Task: estimate the PBE result for orthorhombic GdNiAu (space group #44).
Answer: E_form -0.6 eV per atom

Q: What does PBEsol give for Rh4AlZn3 (space group Im-3m)?
A: The E_form is -0.6 eV per atom.

Task: estimate the r²SCAN+rVV10 result for K3Ag2Te2Cl (space group R-3m).
Answer: E_form -1.1 eV per atom

Task: estimate the r2SCAN result for ScZrCu2 (space group Fm-3m).
Answer: E_form -0.2 eV per atom

Q: What does r2SCAN give for ScAlSi2 (space group P-3m1)?
A: The E_form is -0.4 eV per atom.

Q: What does r2SCAN give for monoclinic LuRuO₄ (space group #15)?
A: The E_form is -2.2 eV per atom.

Q: What does PBEsol give for CaZrTcH6 (space group F-43m)?
A: The E_form is -0.5 eV per atom.

Task: estimate the PBE+D3 result for rhombohedral GaSbTe₃ (space group #160).
Answer: E_form -0.1 eV per atom

Q: What does r²SCAN+rVV10 give for BOF (space group Pc) (no spin)?
A: The E_form is -2.7 eV per atom.
In the lab, B3O3F3 (phase not stated) shows a formation enthalpy of -2454 kJ/mol (298.15 K, solution calorimetry).

Task: estimate the HSE06 result for elpasolite Cs2NaScF6 (space group Fm-3m).
Answer: E_form -3.4 eV per atom

Q: What does r²SCAN+U give for monoclinic LiMnVO₄ (space group #7)?
A: The E_form is -2.3 eV per atom.

Q: What does r2SCAN give for Ca4Cu8H (space group Pm) (no spin)?
A: The E_form is -0.1 eV per atom.

Q: What does r2SCAN give for cubic YMoF₆ (space group #225)?
A: The E_form is -3.5 eV per atom.

Task: estimate the r²SCAN+U result for perovskite MnTiO₃.
Answer: E_form -2.8 eV per atom
As measured, MnTiO3 (pyrophanite, R-3) has a formation enthalpy of -1358.6 kJ/mol (298.15 K).

Q: What does r²SCAN+U give for orthorhombic NaMnF₃ (space group #43)?
A: The E_form is -2.9 eV per atom.

Task: estimate the r2SCAN result for monoclinic KC₂N₂I (space group #12).
Answer: E_form 0.1 eV per atom

Task: estimate the r2SCAN result for Gd2Co3Ga (space group R-3m).
Answer: E_form -0.2 eV per atom

Q: What does r2SCAN give for tetragonal Cs₂BiF₅ (space group #107)?
A: The E_form is -2.7 eV per atom.

Q: What does r²SCAN+rVV10 give for trigonal Hg₂InNbF₆ (space group #143)?
A: The E_form is -2.4 eV per atom.

Q: What does PET-OMAD-S (machine-learned potential) give for tetragonal Sc₂AlC₂ (space group #139)?
A: The E_form is -0.5 eV per atom.

Task: estimate the PBEsol result for LiCaCd (space group Imma).
Answer: E_form -0.2 eV per atom

Q: What does r²SCAN+U give for orthorhombic FeOF (space group #61)?
A: The E_form is -2.1 eV per atom.

Q: What does r²SCAN+rVV10 give for tetragonal ZnIn₂S₄ (space group #122)?
A: The E_form is -0.8 eV per atom.

Task: estimate the r²SCAN+D4 result for tetragonal Cd₂OF₂ (space group #115).
Answer: E_form -1.9 eV per atom